When NbSi31 [I-43m] is calculated with r²SCAN, the volume of the unit cell is 1311 Å³ and the number of formula units Z is 2. When AlInSe2 [R-3m] is calculated with PBEsol, the volume of the unit cell (hexagonal axes) is 273.9 Å³ and the number of atoms in the cell is 12. We ran SOGGA on NiAs-type SnIr and found that its volume of the unit cell (4 atoms) is 76.04 Å³. We ran mBEEF on NaMgTeI [P3m1] and found that its volume of the unit cell (4 atoms) is 134.4 Å³ and its volume per atom is 33.59 Å³. We ran PBEsol on ZnBeTeSe [Pmc21] and found that its volume of the unit cell (8 atoms) is 176.6 Å³. We ran r2SCANh on hexagonal close-packed zinc metal and found that its volume of the unit cell is 29.24 Å³, its number of atoms in the cell is 2 and its volume per atom is 14.62 Å³. We ran PET-OMat-S (machine-learned potential) on NbTi [Fd-3m] and found that its volume of the unit cell is 284.2 Å³ and its number of formula units Z is 8. We ran r2SCAN+rVV10 on BaBS3 [P21/c] and found that its volume of the unit cell (Z = 4) is 551.0 Å³. When TlCuSe2 [P-4m2] is calculated with PBEsol, the volume of the unit cell (Z = 1) is 100.8 Å³ and the volume per atom is 25.21 Å³. When Cu4O10Se3 [P-1] is calculated with r²SCAN, the volume of the unit cell (34 atoms) is 486.5 Å³. We ran LDA on PtS2 [P-3m1] and found that its volume of the unit cell (3 atoms) is 49.50 Å³ and its volume per atom is 16.50 Å³. We ran PET-MAD-S 1.6 (machine-learned potential) on Ag2AuNTe4 [P-421m] (remark: doubtful: it relaxed to a cell whose proportions differ from the given one's by over 8%) and found that its volume of the unit cell (16 atoms) is 433.0 Å³ and its volume per atom is 27.06 Å³. We ran r²SCAN on ReBaN3 [C2/c] and found that its volume of the unit cell (40 atoms) is 754.0 Å³ and its volume per atom is 18.85 Å³. We ran PET-OMat-S (machine-learned potential) on Ga2Zr2Fe [P4/mbm] and found that its volume of the unit cell (Z = 2) is 175.3 Å³. When AuLaAs2 [P4/nmm] is calculated with r²SCAN, the volume of the unit cell is 180.3 Å³ and the number of formula units Z is 2. When Rh3TiSc2 [Cmmm] is calculated with HSE03, the volume of the unit cell is 191.4 Å³ and the number of formula units Z is 2. When Bi2Pd5Sr [Immm] is calculated with r²SCAN, the volume of the unit cell is 342.6 Å³, the number of formula units Z is 2 and the volume per atom is 21.41 Å³. When HfRh3 [Pm-3m] is calculated with PBEsol, the volume of the unit cell (4 atoms) is 58.80 Å³. When HfRuIrAl [F-43m] is calculated with MACE-MPA-0 (machine-learned potential), the volume of the unit cell (16 atoms) is 247.5 Å³. When Al3PtNb2 [P63/mmc] is calculated with SevenNet-l3i5 (machine-learned potential), the volume of the unit cell (12 atoms) is 190.1 Å³. We ran r2SCAN+rVV10 on K4CsBr5 [Immm] and found that its volume of the unit cell (20 atoms) is 751.0 Å³. We ran r²SCAN on Mo8Zr18B3 [C2/m] and found that its volume of the unit cell is 1121 Å³, its number of formula units Z is 2 and its volume per atom is 19.33 Å³. We ran HSEsol on AlCaSr2O4F [Ima2] and found that its volume of the unit cell (Z = 4) is 468.4 Å³ and its volume per atom is 13.01 Å³. When marcasite FeTe2 [Pnnm] is calculated with vdW-DF3-opt2, the volume of the unit cell is 125.9 Å³ and the number of atoms in the cell is 6. When ZnCuAgGeTe4 [I-4] is calculated with SevenNet-0 (machine-learned potential), the volume of the unit cell is 475.7 Å³, the number of formula units Z is 2 and the volume per atom is 29.73 Å³. We ran r²SCAN on NiAsP [P21/c] and found that its volume of the unit cell is 179.6 Å³, its number of formula units Z is 4 and its volume per atom is 14.97 Å³. We ran GFN1-xTB (tight binding) on dhcp palladium [P63/mmc] and found that its volume of the unit cell is 63.37 Å³, its number of atoms in the cell is 4 and its volume per atom is 15.84 Å³. We ran r2SCAN+rVV10 on Ti6Al3Na2RbN12 [P-3m1] and found that its volume of the unit cell is 248.4 Å³ and its number of atoms in the cell is 24. When Ga18Mg11S36 [P1] is calculated with r²SCAN, the volume of the unit cell (65 atoms) is 1520 Å³ and the volume per atom is 23.38 Å³. We ran r²SCAN on NbLaNaKO5 [P4/nmm] and found that its volume of the unit cell is 277.7 Å³, its number of atoms in the cell is 18 and its volume per atom is 15.43 Å³. When Gd3MnGaS7 [P63] is calculated with r²SCAN, the volume of the unit cell (Z = 2) is 509.0 Å³ and the volume per atom is 21.21 Å³. When Li9Al4 [P-1] is calculated with PET-MAD-S 1.6 (machine-learned potential), the volume of the unit cell (13 atoms) is 218.9 Å³.